Calculations on hexagonal MnFe3 in #187 with PET-OMat-S (machine-learned potential) yield a unit-cell volume of 40.84 Å³ and a number of atoms in the cell of 4.